DFT results

Calculations on hole carriers in KTaB2O6 (space group Pmn2_1) with HSE06 + SOC yield a thermoelectric power at 900 K and a carrier density of 1e+18 cm⁻³ of 794 μV/K, a thermoelectric power at 900 K and a carrier density of 1e+19 cm⁻³ of 596 μV/K, a thermoelectric power at 900 K and a carrier density of 1e+20 cm⁻³ of 398 μV/K and a thermoelectric power at 900 K and a carrier density of 1e+21 cm⁻³ of 198 μV/K.
With r2SCAN+rVV10, we obtain for the rubidium barium uranium sulfide Rb2BaU2S7 (space group I4/mmm) a mean Bader basin volume V_Bader of Rb of 29.9 Å^3, a mean Bader basin volume V_Bader of Ba of 28.1 Å^3, a mean Bader basin volume V_Bader of U of 18.0 Å^3 and a mean Bader basin volume V_Bader of S of 32.9 Å^3.